DFT results

## PbB6 [Pm-3m]
G0W0@HSE06 with spin-orbit coupling results
E$_{inv}$ (G0W0, negative for inverted bands): 2.07 eV
class margin from G₀W₀ quasiparticle energies: 2.07 eV

## CaPb$_3$Se$_3$S [Pm-3m, #221]
G0W0@HSE06 with spin-orbit coupling results
E$_{inv}$ (G0W0, negative for inverted bands): 0.39 eV
class margin from G₀W₀ quasiparticle energies: 0.39 eV